formula, symmetry, functional, remark, net magnetic moment [μB/formula unit]
AcNi2Sb2, P4/nmm, r2SCAN, -, 0.00
MnCoPt3Fe3, P-4m2, WC, another spin order may be lower, 14.83
Co2GaSc, Cmcm, PBEsol, another spin order may be lower, 1.00
KLi2O4V, I-42m, r2SCAN, -, 0.00
Ba2CoO6V, P-3m1, r2SCAN, -, 0.00
MgNaSn, Imm2, r2SCAN, -, 0.00
Sc7Zr, Pmm2, r2SCAN, -, 3.97
Fe3Mn2Pd3, Pmmm, BEEF-vdW, not the ground state, 16.56